First-principles data

| Formula | Symmetry | Functional | Result |
|---|---|---|---|
| BaCa3O4 | Cmmm | PBEsol+D3(BJ) | volume of the unit cell 240.3 Å³; number of formula units Z 2; volume per atom 15.02 Å³ |
| M'-LuTaO<sub>4</sub> | No. 13 | PET-MAD-S 1.6 (machine-learned potential) | volume of the unit cell 141.7 Å³; number of formula units Z 2 |